Li3Ca2MoO6 (C2/m) | r2SCAN+U | m*_DOS (electrons) 13 m₀ | effective DOS N_c (T = 300 K) 1.1e+21 cm⁻³ | CB1–CB2 separation within the CBM spin channel 0.03 eV | hole effective mass 40 m₀ | m_dh* 21 m₀ | N_v at 300 K 2.5e+21 cm⁻³
Ca1 Mg1 Zn1 (I4mm, tetragonal) | r2SCAN | ab-plane ρ × λ 13.84 10⁻¹⁶ Ω m² | ρλ along the c-axis 11.91 10⁻¹⁶ Ω m²
Br1 F2 U1 (Cmcm, orthorhombic) | r2SCAN+U | ΔE_hull 12 meV per atom | ρ_calc 7.44 g/cm3
ScInAl2N4 (P-4m2), at 7.5 GPa | rSCAN | calculated lowest direct band-gap energy E_dir 2.688 eV